DFT results

Q: What does r2SCAN shifted to the HSE06 gap give for barium ruthenium rhenium oxide (Ba4RuRe2O12) (space group No. 166)?
A: The long-wavelength index of refraction is 3.20, the ion-clamped dielectric constant is 10.3, the RI at 589 nm is 2.51, the Δn (long-wavelength limit) is 0.089, the birefringence at a wavelength of 589 nm is 1.264 and the optical absorption edge at 1 μm⁻¹ (direct transitions only) is 1.13 eV.

Q: What does r2SCAN+U give for Ba2Ni3Fe8Sb2O22 (space group C2/m)?
A: The average Bader volume per Ba atom is 22.9 Å^3, the average Bader volume per Ni atom is 9.9 Å^3, the average Bader volume per Fe atom is 8.0 Å^3, the average Bader volume per Sb atom is 9.2 Å^3 and the average Bader volume per O atom is 12.6 Å^3.